We ran HSE06 with spin-orbit coupling on Lu2Pt2BiSb (I-42d) and found that its energy gap E_g from HSE06 with spin-orbit interaction is 0.00 eV, its signed inversion gap at the HSE06 level (positive if normal, negative if inverted) is -0.49 eV and its topological bandgap E_g,topo (HSE06) is 0.00 eV.